DFT results

CsMg4Sb2As in P4/mmm was studied in r²SCAN+rVV10 shifted to the HSE06 gap, where its n(0) equals 2.80, its electronic dielectric constant equals 7.84, its real part of the complex refractive index at 589 nm equals 3.18, its zero-frequency electronic birefringence Δn(0) equals 0.017, its optical birefringence at 589 nm equals 0.096 and its direct-transition absorption onset at α = 1 × 10⁴ cm⁻¹ equals 1.54 eV.
Within r²SCAN+rVV10, Ge1 Ni2 Sb1 in P-6m2, no. 187 is found to have an atomic volume of 15.3 Å³/atom.
Within r²SCAN+D3(BJ), C16H4F6P2Se2 in P-1 is found to have a directional harmonic mean hole mass ⟨1/mh*⟩⁻¹ of 2.341 m_0, a GH of 6.50 GPa, an isotropic Young's modulus in the Voigt–Reuss–Hill (VRH) scheme of 16.68 GPa and a VRH Poisson's ratio of 0.283.
Within PBE0, BaFe12O19 in P63/mmc is found to have a calculated energy band gap of 3.48 eV.
Within r²SCAN+SOC, Ag2 Mg1 S1 Se3 Si1 in Cm, no. 8 is found to have an undoped Seebeck coefficient α at 900 K (scattering rate ∝ DOS) of -738 μV/K.
ZnTlAsSe in R3m was studied in hybrid DFT (HSE06), where its enthalpy of formation equals -0.34 eV/atom.
Within DFT (r2SCAN), Tm2H4Se in R-3m is found to have an enthalpy of formation of -1.12 eV/atom.
B3 Ba5 H1 O9 in C2221, no. 20 was studied in DFT (r2SCAN), where its ⟨V_Bader⟩(Ba) equals 25.0 Å³, its ⟨V_Bader⟩(H) equals 17.8 Å³, its ⟨V_Bader⟩(B) equals 1.8 Å³ and its ⟨V_Bader⟩(O) equals 16.6 Å³.